Within rigid-ion Morse (force field), the strontium aluminum oxide SrAl2O4 (P21/m) is found to have a unit cell volume of 155.1 Å³ and a number of atoms in the cell of 14. Within PBEsol, CsCl-type IrAl is found to have a unit cell volume of 26.71 Å³ and a number of formula units Z of 1. Within r2SCAN, the titanium tantalum oxide Ti2TaO3 (P-62m) is found to have a unit cell volume (6 atoms) of 64.32 Å³. HfTe2 (P-3m1) was studied in PBE+D3(BJ), where its unit cell volume equals 85.62 Å³ and its number of atoms in the cell equals 3. the copper tungsten nitride CuW23N48 (C222) was studied in r2SCAN, where its conventional cell volume equals 2995 Å³ and its number of formula units Z equals 2. Within r²SCAN+rVV10, ordered Mg0.5Zn0.5Sb2 (P21/c) is found to have a unit cell volume (24 atoms) of 798.0 Å³. Within rVV10, the titanium niobium tungsten selenide TiNb2WSe8 (Pmm2) is found to have a unit cell volume (12 atoms) of 271.0 Å³. Within PBEsol, Fe5Ir4 intermetallic (I4/mmm) (remark: not the ground state) is found to have a unit-cell volume of 219.6 Å³, a number of atoms in the cell of 18 and a volume per atom of 12.20 Å³.